Crystal & Symmetry & Theory & Result \\
\hline
rhombohedral Au1 B1 Pt2 & R3m, rhombohedral & r2SCAN & resistivity times mean free path along worst axis 18.0 ×10⁻¹⁶ Ω m² \\
orthorhombic Ag1 Au2 Cu1 & Pmm2, orthorhombic & r2SCAN & resistivity times mean free path along worst axis 10.1 ×10⁻¹⁶ Ω m² \\
trigonal Ac1 Ba1 P2 Pd2 & P-3m1, trigonal & r2SCAN & resistivity times mean free path along worst axis 902 ×10⁻¹⁶ Ω m² \\
monoclinic Fr1 In1 Tl2 & P21/m, monoclinic & r2SCAN & resistivity times mean free path along worst axis 173 ×10⁻¹⁶ Ω m² \\
orthorhombic As1 Co1 Zr2 & Amm2, orthorhombic & r2SCAN & resistivity times mean free path along worst axis 48.6 ×10⁻¹⁶ Ω m² \\
Sm-123 (Ba2SmCu3O7) & - & r2SCAN & resistivity times mean free path along worst axis 513 ×10⁻¹⁶ Ω m² \\
monoclinic Co1 Sn3 & P21/m, monoclinic & r2SCAN & resistivity times mean free path along worst axis 33.3 ×10⁻¹⁶ Ω m²; spin polarisation of current 85 % \\
orthorhombic Mn2 Pd5 Pt1 & Pbam, orthorhombic & r2SCAN & resistivity times mean free path along worst axis 9.40 ×10⁻¹⁶ Ω m²; spin polarisation of current 24 % \\
hexagonal Ga3 Pd2 Sc3 & P-62m, hexagonal & r2SCAN & resistivity times mean free path along worst axis 26.3 ×10⁻¹⁶ Ω m² \\
orthorhombic Ca2 Pd1 Rh1 Zn1 & Imm2, orthorhombic & r2SCAN & resistivity times mean free path along worst axis 22.6 ×10⁻¹⁶ Ω m² \\
tetragonal Au3 Ge4 Sn1 Sr2 & P-4m2, tetragonal & r2SCAN & resistivity times mean free path along worst axis 49.8 ×10⁻¹⁶ Ω m² \\
rhombohedral As3 Ge1 Te3 Y8 & R-3m, rhombohedral & r2SCAN+rVV10 & resistivity times mean free path along worst axis 42.0 ×10⁻¹⁶ Ω m² \\